{"formula": "SrPtH4", "sg": "P4/mmm", "xc": "r2SCAN meta-GGA", "r2SCAN electronic dielectric constant": 7.92}
{"formula": "MgHgS2", "sg": "I-42d", "xc": "r2SCAN meta-GGA", "r2SCAN electronic dielectric constant": 5.49}
{"formula": "Li3Ag5Si4P8", "sg": "P2", "xc": "r2SCAN meta-GGA", "r2SCAN electronic dielectric constant": 10.71}
{"formula": "hexagonal perovskite Ba5Ta4O15", "xc": "r2SCAN meta-GGA", "r2SCAN electronic dielectric constant": 4.40}
{"formula": "ThZnAsN", "sg": "P4/nmm", "xc": "r2SCAN meta-GGA", "r2SCAN electronic dielectric constant": 11.23}
{"formula": "LiSrP", "sg": "P6_3/mmc", "xc": "r2SCAN meta-GGA", "r2SCAN electronic dielectric constant": 6.97}
{"formula": "LiZn2GaO4", "sg": "I-4", "xc": "r2SCAN meta-GGA", "r2SCAN electronic dielectric constant": 3.63}
{"formula": "KGaO2", "sg": "Pna2_1", "xc": "r2SCAN meta-GGA", "r2SCAN electronic dielectric constant": 2.93}